r2SCAN+rVV10 predicts that CsGdMgTe<sub>3</sub> (space group Cmcm, #63) has an energy above hull of 0.0 meV/atom, a cohesive energy of 3.85 eV/atom, a density of 5.14 g/cm³ and a formation energy with spin-orbit coupling of -1.447 eV/atom. r²SCAN predicts that YbBe<sub>2</sub>H<sub>6</sub> (space group P-1, #2) has a wavelength (dip in reflectance) of 470 nm and a reflectance (dip in reflectance) of 10 %. r²SCAN gives Sr<sub>2</sub>Pd<sub>3</sub>Au (space group R-3m, #166) a states at Fermi level with spin-orbit coupling of 0.42 per eV per atom. r2SCAN+rVV10 predicts that CuAu-I-type platinum manganese has an energy of formation of -0.8 eV per atom. r²SCAN gives La<sub>6</sub>In<sub>2</sub>N (space group Fm-3m, #225) a bulk modulus of 42 GPa. HSE06 gives ZnCrO<sub>4</sub> (zinc chromate) (space group C2/m, #12) a computed least direct gap of 3.59 eV and a computed band gap with spin-orbit coupling of 3.59 eV. r²SCAN predicts that SrCaCuGe2Si (space group Fmmm) has a mean Bader charge (Sr) of 1.37 e, a mean Bader charge (Ca) of 1.43 e, a mean Bader charge (Cu) of -0.47 e, a mean Bader charge (Ge) of -0.89 e and a mean Bader charge (Si) of -0.54 e. r²SCAN gives Sc<sub>4</sub>Mg<sub>2</sub>Zr (space group Cmmm, #65) a volume of 25 Å³ per atom. r²SCAN predicts that CaPbO3 (space group Pnma) has an electron mass (along a) of 0.45 m_e, an electron mass (along b) of 0.47 m_e and an electron mass (along c) of 0.57 m_e. r2SCAN with HSE06 band edges predicts that O-site Cl (Cl<sub>O</sub>) in BaNb<sub>2</sub>O<sub>4</sub> (space group Pbcm, #57) (Wyckoff 4d, x = 0.48, y = 0.65, z = 0.25, most favourable chemical potentials for this defect) has a formation energy with Fermi level at valence band top (charge 0) of 2.97 eV and a formation energy with Fermi level at valence band top (charge -1) of 3.56 eV. r²SCAN gives GeSeBr<sub>2</sub> (space group Pnna, #52) a r2SCAN gap without the coupling of 2.28 eV. r2SCAN+rVV10 gives La<sub>3</sub>C<sub>2</sub>Br<sub>3</sub> (space group C222<sub>1</sub>, #20) a states at the Fermi level of 0.12 per eV per atom. MACE-MPA-0 (machine-learned potential) predicts that CoNiIr4Si4 (space group P-3m1) (1 + 1 superlattice) has an energy of formation of -0.5 eV per atom. PBEsol gives NbH (niobium monohydride) (space group Cccm, #66) a bulk modulus of 196 GPa. HSE06 predicts that GaB<sub>2</sub>P<sub>3</sub>(100) surface (space group Imm2, #44) (film 8.4 angstroms in thickness) has a mean distance to the nearest neighbour of 2.012 Å, a distance between the film's outermost nuclei of 7.369 Å and a shortest distance between two atoms of 1.926 Å. r2SCAN+rVV10 gives Ba<sub>4</sub>AgAuI<sub>2</sub> (space group P2/m, #10) a states at the Fermi level per eV per atom of its element (Ba 5d) of 0.30, a states at the Fermi level per eV per atom of its element (Ag 4d) of 0.005, a states at the Fermi level per eV per atom of its element (Au 5d) of 0.007 and a states at the Fermi level per eV per atom of its element (I 5p) of 0.016. r2SCAN+U gives FeBO3 (space group Pnma) a rms displacement along one axis at 0 K (Fe) of 0.039 Å, a rms displacement along one axis at 0 K (B) of 0.051 Å and a rms displacement along one axis at 0 K (O) of 0.053 Å. r²SCAN predicts that SrBiVO<sub>5</sub> (space group P-1, #2) has an elastic constant (C44) of 27.5 GPa, an elastic constant (C55) of 40.7 GPa, an elastic constant (C66) of 23.8 GPa, an elastic constant (C14) of -2.1 GPa, an elastic constant (C15) of 0.3 GPa and an elastic constant (C16) of 12.8 GPa. r2SCAN shifted to the HSE06 gap predicts that CdBeO<sub>2</sub> (space group Pna2<sub>1</sub>, #33) has an onset of direct absorption at 1 per μm of 3.15 eV, a computed onset above band gap of 0.25 eV, an onset of direct absorption at 10 per μm of 3.77 eV, a direct absorption at 589 nm of 0.00 per μm and an efficiency of an ideal solar cell 0.5 μm thick by direct absorption of 2.9 %. r²SCAN gives KAgCr<sub>2</sub>O<sub>7</sub> (space group Pnma, #62) an electron mass (along b) of 1.7 m_e. HSE06 gives antisite Sr on the Sn sublattice (Sr<sub>Sn</sub>) in tetragonal strontium stannate (remark: further charges may be stable) a transition level above valence band (0/-1) of 0.74 eV, a transition level below conduction band (0/-1) of 2.74 eV, a transition level above valence band (-1/-2) of 1.09 eV and a transition level below conduction band (-1/-2) of 2.39 eV. r²SCAN predicts that TiVRu2 (space group Fm-3m) has a net moment of 0.0 μB per atom. r2SCAN + SOC gives positive charge carriers (holes) in chalcopyrite GaSb<sub>0.5</sub>As<sub>0.5</sub> (remark: The undoped crystal's own electrons and holes change the coefficient by 10 μV/K or more up to 10¹⁸ per cm³ at 900 K, and the second set's often at heavier doping and lower temperature too. Those values hang on the gap, and on giving electrons and holes the same relaxation time. r2SCAN usually makes a gap too narrow. HSE06 gives these bands a gap of 0.97 eV) a Seebeck coefficient at 900 K (doping 1e+18 per cm³) of 189 μV/K, a Seebeck coefficient at 900 K (doping 1e+19 per cm³) of 382 μV/K, a Seebeck coefficient at 900 K (doping 1e+20 per cm³) of 208 μV/K and a Seebeck coefficient at 900 K (doping 1e+21 per cm³) of 88 μV/K. r2SCAN with HSE06 band edges predicts that a H interstitial (H<sub>i</sub>) in Fr<sub>3</sub>Lu(PO<sub>4</sub>)<sub>2</sub> (space group P-3m1, #164) (under the most favorable growth conditions for the defect) has a formation energy with Fermi level in mid gap of 1.33 eV.